When monoclinic La4SiAs2S (space group P2/m, #10) is calculated with r2SCAN+rVV10, the Drude plasma frequency is 1.61 eV, the √⟨v_F²⟩ is 4.87 ×10⁵ m/s, the resistivity–mean free path product (ρλ) is 95.3 ×10⁻¹⁶ Ω m², the lowest plasma frequency ω_p is 1.40 eV, the ω_p,max is 1.79 eV and the ρ_0λ along the best axis is 75.7 ×10⁻¹⁶ Ω m².